At the r²SCAN level, Mg6Rh5Cu [Immm] shows an energy above hull of 0.0 meV/atom, a cohesive energy of 3.89 eV/atom, a states at Fermi level of 0.39 per eV per atom, an unenhanced Sommerfeld coefficient of 11.0 mJ/(mol K²) and a density of 6.79 g/cm³.